Simulation summary

1. EuBr2 (P4/n, no. 85): r2SCAN+rVV10 width of the fully spin-polarized energy window below the VBM 3.27 eV, spin splitting between the conduction band edges 0.51 eV
2. AuCd-type MoIr: r2SCAN mean vibrational wavenumber of the Mo sublattice 189 cm^-1, mean vibrational wavenumber of the Ir sublattice 145 cm^-1
3. Li8TiO6 (R-3, no. 148): HSE06 calculated Eg^dir 5.28 eV
4. La3Ni2Sn7 (Cmmm, no. 65): r2SCAN real part ε1 of the complex permittivity for 633 nm light -1.9, imaginary permittivity ε″ at 633 nm 20